When Gd2GeI2 (P-3m1) is calculated with r²SCAN+rVV10, the rms displacement at 298 K (Gd, c) is 0.099 Å, the rms displacement at 298 K (Gd, perpendicular to c) is 0.092 Å, the rms displacement at 298 K (Ge, c) is 0.097 Å, the rms displacement at 298 K (Ge, perpendicular to c) is 0.089 Å, the rms displacement at 298 K (I, c) is 0.107 Å and the rms displacement at 298 K (I, perpendicular to c) is 0.117 Å.

When MgZn2Te3 (Cc) is calculated with r²SCAN+rVV10, the rms displacement at 298 K (Mg, a) is 0.132 Å, the rms displacement at 298 K (Mg, b) is 0.132 Å, the rms displacement at 298 K (Mg, c) is 0.136 Å, the rms displacement at 298 K (Zn, a) is 0.130 Å, the rms displacement at 298 K (Zn, b) is 0.130 Å and the rms displacement at 298 K (Zn, c) is 0.131 Å.

When CaCO₃ (calcium carbonate) (P321, #150) is calculated with DFT-r2SCAN, the rms displacement at 298 K (Ca, c) is 0.100 Å, the rms displacement at 298 K (Ca, perpendicular to c) is 0.103 Å, the rms displacement at 298 K (C, c) is 0.111 Å, the rms displacement at 298 K (C, perpendicular to c) is 0.096 Å, the rms displacement at 298 K (O, c) is 0.153 Å and the rms displacement at 298 K (O, perpendicular to c) is 0.129 Å.

We ran DFT-r2SCAN on O₅TeZr (C2/c, #15) and found that its rms displacement at 298 K (Zr, a) is 0.051 Å, its rms displacement at 298 K (Zr, b) is 0.057 Å, its rms displacement at 298 K (Zr, c) is 0.064 Å, its rms displacement at 298 K (Te, a) is 0.044 Å, its rms displacement at 298 K (Te, b) is 0.049 Å and its rms displacement at 298 K (Te, c) is 0.048 Å.

We ran DFT-r2SCAN on GaSbO₄ (gallium antimonate) (P2₁/c, #14) and found that its rms displacement at 298 K (O, a) is 0.070 Å, its rms displacement at 298 K (O, b) is 0.074 Å and its rms displacement at 298 K (O, c) is 0.071 Å.

We ran r²SCAN+rVV10 on Ba3Si2P4 (C2/c) and found that its rms displacement at 298 K (Ba, a) is 0.109 Å, its rms displacement at 298 K (Ba, b) is 0.106 Å, its rms displacement at 298 K (Ba, c) is 0.123 Å, its rms displacement at 298 K (Si, a) is 0.086 Å, its rms displacement at 298 K (Si, b) is 0.091 Å and its rms displacement at 298 K (Si, c) is 0.095 Å.

We ran r²SCAN+U+rVV10 on saltonseaite (Cl₆K₃MnNa) and found that its rms displacement at 298 K (K, c) is 0.152 Å, its rms displacement at 298 K (K, perpendicular to c) is 0.145 Å, its rms displacement at 298 K (Na, c) is 0.122 Å, its rms displacement at 298 K (Na, perpendicular to c) is 0.168 Å, its rms displacement at 298 K (Mn, c) is 0.111 Å and its rms displacement at 298 K (Mn, perpendicular to c) is 0.121 Å.

When Ba₆OP₃ (Cmc2₁, #36) is calculated with r²SCAN+rVV10, the rms displacement at 298 K (Ba, a) is 0.137 Å, the rms displacement at 298 K (Ba, b) is 0.133 Å, the rms displacement at 298 K (Ba, c) is 0.126 Å, the rms displacement at 298 K (P, a) is 0.139 Å, the rms displacement at 298 K (P, b) is 0.133 Å and the rms displacement at 298 K (P, c) is 0.129 Å.

We ran r²SCAN+U+rVV10 on I₆MnSn₂ (P3̄1m, #162) and found that its rms displacement at 298 K (Mn, c) is 0.181 Å, its rms displacement at 298 K (Mn, perpendicular to c) is 0.156 Å, its rms displacement at 298 K (Sn, c) is 0.189 Å, its rms displacement at 298 K (Sn, perpendicular to c) is 0.149 Å, its rms displacement at 298 K (I, c) is 0.160 Å and its rms displacement at 298 K (I, perpendicular to c) is 0.164 Å.

When GaN (gallium(III) nitride) is calculated with DFT-r2SCAN, the rms displacement at 298 K (Ga, c) is 0.059 Å, the rms displacement at 298 K (Ga, perpendicular to c) is 0.057 Å, the rms displacement at 298 K (N, c) is 0.062 Å and the rms displacement at 298 K (N, perpendicular to c) is 0.061 Å.

We ran DFT-r2SCAN on Ge3Si2O(PO4)6 (P-31c) and found that its rms displacement at 298 K (O, c) is 0.103 Å and its rms displacement at 298 K (O, perpendicular to c) is 0.096 Å.

When NiAuF (Pmn21) is calculated with DFT-r2SCAN, the rms displacement at 298 K (F, a) is 0.099 Å, the rms displacement at 298 K (F, b) is 0.117 Å and the rms displacement at 298 K (F, c) is 0.113 Å.

We ran r²SCAN+rVV10 on Br₉Cs₃In₂ (P6₃/mmc, #194) and found that its rms displacement at 298 K (Cs, c) is 0.189 Å, its rms displacement at 298 K (Cs, perpendicular to c) is 0.176 Å, its rms displacement at 298 K (In, c) is 0.141 Å, its rms displacement at 298 K (In, perpendicular to c) is 0.143 Å, its rms displacement at 298 K (Br, c) is 0.172 Å and its rms displacement at 298 K (Br, perpendicular to c) is 0.162 Å.

We ran DFT-r2SCAN on Ba₂H₆Pt (Cmce, #64) and found that its rms displacement at 298 K (H, a) is 0.169 Å, its rms displacement at 298 K (H, b) is 0.184 Å and its rms displacement at 298 K (H, c) is 0.184 Å.

When InNZr₂ (P6₃/mmc, #194) is calculated with DFT-r2SCAN, the rms displacement at 298 K (Zr, c) is 0.057 Å, the rms displacement at 298 K (Zr, perpendicular to c) is 0.059 Å, the rms displacement at 298 K (In, c) is 0.063 Å, the rms displacement at 298 K (In, perpendicular to c) is 0.096 Å, the rms displacement at 298 K (N, c) is 0.072 Å and the rms displacement at 298 K (N, perpendicular to c) is 0.065 Å.

When BaBiBO4 (P21/m) is calculated with DFT-r2SCAN, the rms displacement at 298 K (B, a) is 0.102 Å, the rms displacement at 298 K (B, b) is 0.082 Å, the rms displacement at 298 K (B, c) is 0.102 Å, the rms displacement at 298 K (O, a) is 0.111 Å, the rms displacement at 298 K (O, b) is 0.102 Å and the rms displacement at 298 K (O, c) is 0.108 Å.